Computed values

Formula  Symmetry  System  Method  Frequency below which heat is carried (50%) [cm-1]  Frequency below which heat is carried (90%) [cm-1]
ScI3  R-3  at 600 K  r2SCAN+rVV10  28  75
ZnSiN₂  #122  temp. 300 K  r2SCAN  70  129
BaC2O2N2  R-3c  at 600 K  r2SCAN  42  109
LiMn(CO₃)₂  #2  temp. 300 K  r2SCAN+U  110  234
Ba3Cu2O5  Immm  at 300 K  r2SCAN  52  177
γ-Nb4N3  I4/mmm  at 300 K  r2SCAN  152  520
ZnNiTiO₄  #74  temp. 300 K  r2SCAN+U  65  210
TiCr₂  #227  temp. 600 K  r2SCAN  167  264
inverse perovskite Sr₃GeO  #62  temp. 300 K  r2SCAN+rVV10  50  204
Sr₂Cu₂TeO₆Br₂  #14  temp. 300 K  r2SCAN  42  259
MgGa₂Te₄  #82  temp. 300 K  r2SCAN+rVV10  31  69
MgMnIn4S8  R3m  at 600 K  r2SCAN  31  75